Simulation summary

| Crystal | Space group | Theory | Remark | Result |
|---|---|---|---|---|
| Ag2ZrBr6 | R-3 | r²SCAN+rVV10 | - | E$_{exf}$ 13.3 meV Å⁻²; exfoliation energy per atom 61 meV per atom; monolayer ionization energy 6.62 eV; monolayer electron affinity χ 4.59 eV |
| monoclinic SbTe$_{4}$V | C2/m | r²SCAN+rVV10 | - | E$_{exf}$ 19.8 meV Å⁻²; exfoliation energy per atom 91 meV per atom; exfoliation energy from a more stable stacking 21.2 meV Å⁻²; single-layer electronic density of states at the Fermi energy 0.30 per eV per atom; single-layer work function Φ 5.29 eV |
| monoclinic tin sesquisulfide | P2$_{1}$/m | r²SCAN+rVV10 | - | E$_{exf}$ 19.8 meV Å⁻²; exfoliation energy per atom 79 meV per atom; monolayer ionization energy 5.89 eV |
| rhombohedral As$_{2}$HgSn$_{2}$ | R-3m | r²SCAN+rVV10 | - | E$_{exf}$ 39.6 meV Å⁻²; exfoliation energy per atom 111 meV per atom; exfoliation energy from a more stable stacking 45.1 meV Å⁻²; single-layer electronic density of states at the Fermi energy 0.26 per eV per atom; single-layer work function Φ 4.96 eV |
| trigonal Pb$_{2}$Sb$_{2}$Te$_{5}$ | P-3m1 | r²SCAN+rVV10 | - | E$_{exf}$ 19.8 meV Å⁻²; exfoliation energy per atom 37 meV per atom; monolayer ionization energy 5.26 eV |
| rhombohedral Se$_{8}$TiV$_{3}$ | R-3m | r²SCAN+rVV10 | - | E$_{exf}$ 20.8 meV Å⁻²; exfoliation energy per atom 70 meV per atom; exfoliation energy from a more stable stacking 22.9 meV Å⁻²; single-layer electronic density of states at the Fermi energy 0.18 per eV per atom; single-layer work function Φ 5.58 eV |
| orthorhombic chromium ditelluride | Cmce | r²SCAN+rVV10 | - | E$_{exf}$ 24.0 meV Å⁻²; exfoliation energy per atom 101 meV per atom; exfoliation energy of the unrelaxed monolayer 30.4 meV Å⁻²; exfoliation energy from a more stable stacking 25.3 meV Å⁻²; single-layer electronic density of states at the Fermi energy 0.39 per eV per atom |
| orthorhombic lead(II) oxide | Aem2 | r²SCAN+rVV10 | - | E$_{exf}$ 22.7 meV Å⁻²; exfoliation energy per atom 70 meV per atom; monolayer ionization energy 5.09 eV |
| hexagonal tungsten ditelluride | P-6m2 | r²SCAN+rVV10 | - | E$_{exf}$ 20.3 meV Å⁻²; exfoliation energy per atom 74 meV per atom; exfoliation energy from a more stable stacking 22.2 meV Å⁻²; monolayer ionization energy 4.88 eV |
| tetragonal Br$_{2}$HoO$_{2}$Tb | P4mm | r²SCAN+rVV10 | 4f levels left out | E$_{exf}$ 18.4 meV Å⁻²; exfoliation energy per atom 45 meV per atom; vacuum level shift ΔE$_{vac}$ across the layer 0.16 eV; layer height h from lowest to highest nucleus 5.56 angstrom; layer strain upon isolation from the bulk -0.4 % |
| trigonal BrRhTe | P3m1 | r²SCAN+rVV10 | - | E$_{exf}$ 18.5 meV Å⁻²; exfoliation energy per atom 75 meV per atom; exfoliation energy from a more stable stacking 18.9 meV Å⁻²; vacuum level shift ΔE$_{vac}$ across the layer 0.70 eV |
| EuHI | P4/nmm | r²SCAN+rVV10 | - | E$_{exf}$ 17.2 meV Å⁻²; exfoliation energy per atom 51 meV per atom; monolayer ionization energy 3.83 eV |
| orthorhombic RuBr2F | Immm, #71 | r²SCAN+rVV10 | - | E$_{exf}$ 16.7 meV Å⁻²; exfoliation energy per atom 61 meV per atom; single-layer electronic density of states at the Fermi energy 0.57 per eV per atom; single-layer work function Φ 5.46 eV |
| trigonal Cl$_{6}$Li$_{2}$U | P-31c | r²SCAN+rVV10 | - | E$_{exf}$ 11.0 meV Å⁻²; exfoliation energy per atom 45 meV per atom; monolayer ionization energy 6.30 eV |
| GaRhF6 | C2/m | r²SCAN+rVV10 | - | E$_{exf}$ 19.3 meV Å⁻²; exfoliation energy per atom 56 meV per atom; monolayer ionization energy 7.87 eV; monolayer electron affinity χ 5.60 eV |
| monoclinic Nb$_{2}$Te$_{6}$Ti | C2/m | r²SCAN+rVV10 | - | E$_{exf}$ 23.4 meV Å⁻²; exfoliation energy per atom 94 meV per atom; single-layer electronic density of states at the Fermi energy 0.32 per eV per atom; single-layer work function Φ 4.89 eV; net magnetic moment of the monolayer 1.64 μB per formula unit |
| NbS3 | P21/m | r²SCAN+rVV10 | - | E$_{exf}$ 23.5 meV Å⁻²; exfoliation energy per atom 49 meV per atom; single-layer electronic density of states at the Fermi energy 0.11 per eV per atom; single-layer work function Φ 5.11 eV; layer height h from lowest to highest nucleus 7.42 angstrom |